First-principles data

Compound & Space group & measured & Theory & Result \\
\hline
fluorite EuF2 & - & shear modulus = 30.79 GPa (fluorite, single crystal, 300 K, Hill average of single-crystal constants, ultrasonic pulse), Poisson's ratio = 0.294 (fluorite, 300 K, Hill average, ultrasonic pulse), C11 = 121.6 GPa (fluorite, single crystal, 77 K, ultrasonic), C12 = 50.1 GPa (fluorite, single crystal, 77 K, ultrasonic) & DFT-PBE & effective isotropic shear modulus μ 29.1 GPa; E (polycrystalline average) 76.1 GPa; isotropic Poisson's ratio 0.307; elastic tensor component C11 111 GPa; elastic tensor component C12 43.1 GPa; elastic tensor component C13 43.1 GPa \\
Pt8Cu2Sn & C2/m & - & DFT-r2SCAN & ρλ product along the least favorable axis 17.4 ×10⁻¹⁶ Ω m² \\